DFT results

compound; symmetry; functional; result
WCrNiIr; Pmmm; DFT (r2SCAN); ⟨μ_spin(Cr)⟩ including induced moments 1.01 Bohr magnetons
praseodymium osmium oxide (Pr₃OsO₇); #63; DFT (r2SCAN); ⟨μ_spin(Os)⟩ including induced moments 2.8 Bohr magnetons
TlCrSnCl6; P312; r²SCAN+U+rVV10; ⟨μ_spin(Cr)⟩ including induced moments 3 Bohr magnetons
K4ReO4; C2/m; DFT (r2SCAN); ⟨μ_spin(Re)⟩ including induced moments 1 Bohr magnetons